Computed values

PBE0 run on monoclinic HfO2 (space group P21/c), S on O's site next to Sn on Hf's site (remark: a level of S_O–Sn_Hf may be missing) finished: transition level above valence band (+4/+2) = 1.94 eV, transition level above valence band (+2/0) = 2.18 eV, transition level above valence band (0/-2) = 4.99 eV
r2SCAN run on rhombohedral Ca4Ga3 (space group R-3m) finished: plasma frequency = 2.87 eV, rms Fermi velocity = 4.49 ×10⁵ m/s, resistivity times mean free path = 27.9 ×10⁻¹⁶ Ω m², lowest plasma frequency = 2.53 eV, highest plasma frequency = 3.02 eV, resistivity times mean free path along best axis = 24.9 ×10⁻¹⁶ Ω m²